Computed values

[r2SCAN] NiTaZrP metallic glass (atomic ratio Ni:Ta:Zr:P = 51:24:14:11) (remark: a learned potential made the glass): vibrational entropy S_vib at 300 K = 3.94 k_B per atom, zero-point energy = 33.4 meV/atom
[PBEsol] CdAlBiSe in R3m: lowest zone-centre optic mode frequency (negative when imaginary) = 33.38 cm-1, mean coefficient of linear thermal expansion at T = 300 K = 6.235 10⁻⁶/K, overall Grueneisen parameter (T = 300 K) = 0.658, heat capacity at constant pressure (300 K) = 94.68 J/(mol K), third-law entropy at 298.15 K = 163.72 J/(mol K)
[r²SCAN+rVV10] α-BiBr in C2/m: lattice vibrational entropy at 50 K = 24.4 J/(mol K), lattice vibrational entropy at 100 K = 50.6 J/(mol K), lattice vibrational entropy at 200 K = 82.6 J/(mol K), lattice vibrational entropy at 298 K = 102.0 J/(mol K), lattice vibrational entropy at 600 K = 136.6 J/(mol K), lattice vibrational entropy at 1000 K = 162.0 J/(mol K)
[r2SCAN] orthorhombic Li₁₃Cd₃ in #38: E above hull = 12 meV/atom, crystal binding energy relative to isolated atoms = 1.60 eV per atom, N(EF) = 0.39 per eV per atom, Sommerfeld parameter γ from the bare DOS at EF = 14.6 mJ/(mol K²), D_calc = 2.34 g/cm³